Calculated properties

r2SCAN+rVV10 gives K₂MnGeSe₄ (space group I4̄2m, #121) a unit cell volume (Z = 2) of 418.4 Å³ and a volume per atom of 26.15 Å³.
rev-vdW-DF2 predicts that Ga2TeSe (space group P63mc) has a conventional cell volume (8 atoms) of 223.2 Å³.
r²SCAN gives MgCd2Pb (space group P4/mmm) a unit cell volume of 95.28 Å³ and a number of atoms in the cell of 4.
WC gives Ag₄AuSn (space group C2/m, #12) a volume of the unit cell of 216.9 Å³, a number of formula units Z of 2 and a volume per atom of 18.07 Å³.
r²SCAN predicts that Tb₅O₄(SeO₃)₂Cl₃ (space group C2/m, #12) has a volume of the unit cell (40 atoms) of 652.0 Å³ and a volume per atom of 16.30 Å³.
r²SCAN gives Lu2Mo3O12 (space group Pbcn) a unit cell volume of 1356 Å³ and a number of atoms in the cell of 68.
rVV10 gives ordered Hf₀.₅Zr₀.₅Se₀.₂₅STe₀.₇₅ (space group Pm, #6) a conventional cell volume (12 atoms) of 320.4 Å³.
r²SCAN predicts that hexagonal perovskite cesium trichlorocuprate(II) (space group P6₁22, #178) has a conventional cell volume of 833.7 Å³ and a number of formula units Z of 6.
rVV10 predicts that Xe (space group P63/mmc) (remark: doubtful: two programs disagree under rVV10) has a conventional cell volume (2 atoms) of 109.1 Å³.
r²SCAN gives Cu2NiZrO4 (space group P2/m) a volume of the unit cell (Z = 1) of 98.54 Å³ and a volume per atom of 12.32 Å³.
PBEsol gives RhNi₂Te₆ (space group P3̄1m, #162) a unit-cell volume of 201.5 Å³ and a number of atoms in the cell of 9.
GFN1-xTB (tight binding) predicts that RuNi3Si4 (space group Pm) has a unit cell volume (Z = 1) of 113.2 Å³.
MACE-MPA-0 (machine-learned potential) predicts that InAlS₃ (space group R3̄c, #167) has a unit cell volume (hexagonal axes) of 590.7 Å³, a number of formula units Z of 6 and a volume per atom of 19.69 Å³.
r2SCAN+U predicts that CuTcO₄ (space group Fd3̄m, #227) has a unit-cell volume (Z = 8) of 637.4 Å³ and a volume per atom of 13.28 Å³.
rev-vdW-DF2 gives B2AsN (space group P-4m2) a volume of the conventional unit cell (4 atoms) of 38.58 Å³.
r²SCAN gives LiBaSrCuO₄ (space group Pmmm, #47) a unit cell volume (Z = 1) of 113.4 Å³ and a volume per atom of 14.17 Å³.